DFT results

L12 PtCu3
functional: vdW-DF-cx
conventional cell volume: 49.82 Å³
number of atoms in the cell: 4

tetragonal Cu1 Ga1 I4 (space group #82)
functional: r2SCAN
conventional cell volume: 454.3 Å³
number of formula units Z: 2

Li2Ni3TeO8 (space group C2/m)
functional: r2SCAN+U
conventional cell volume: 289.0 Å³
number of atoms in the cell: 28

hexagonal Ir1 Mg6 Tl2 (space group #189)
functional: r2SCAN
conventional cell volume (Z = 1): 187.7 Å³

tetragonal La2 N6 Sr1 Ta2 (space group #139)
functional: r2SCAN
conventional cell volume (Z = 2): 338.8 Å³
volume per atom: 15.40 Å³

rhombohedral Gd1 In1 Se2 (space group #166)
functional: r2SCAN
conventional cell volume (hexagonal axes): 349.9 Å³
number of atoms in the cell: 12

Hf4Ir (space group Ibam)
functional: PBEsol
conventional cell volume (20 atoms): 412.9 Å³
volume per atom: 20.65 Å³

orthorhombic Hf5 Pb1 (space group #65)
functional: PBEsol
conventional cell volume (Z = 2): 260.8 Å³

orthorhombic Hg4 P4 Pb1 Si1 (space group #38)
functional: PET-OMAD-S (machine-learned potential)
remark: doubtful: the cell's symmetry or starting geometry may have kept it from a lower structure
conventional cell volume (Z = 2): 461.0 Å³
volume per atom: 23.05 Å³

CoWP (space group Pnma)
functional: PET-OMat-S (machine-learned potential)
conventional cell volume (12 atoms): 146.7 Å³

Ag2ZnGeSe2Te2 (space group C2)
functional: PBEsol
conventional cell volume: 428.7 Å³
number of atoms in the cell: 16

orthorhombic tantalum dioxide chloride (TaO2Cl) (space group #65)
functional: r2SCAN+rVV10
conventional cell volume: 633.9 Å³
number of formula units Z: 8

V4GaSiN2 (space group P-6m2)
functional: PET-OMat-S (machine-learned potential)
conventional cell volume (Z = 1): 92.53 Å³

SrPbSSe (space group P4/mmm)
functional: PET-OMat-S (machine-learned potential)
conventional cell volume (Z = 1): 116.7 Å³

trigonal Al2 Ga1 Pt2 (space group #156)
functional: PBE
conventional cell volume: 82.26 Å³
number of formula units Z: 1
volume per atom: 16.45 Å³

orthorhombic Al1 La4 N1 Sb1 (space group #63)
functional: r2SCAN+rVV10
conventional cell volume (28 atoms): 816.5 Å³
volume per atom: 29.16 Å³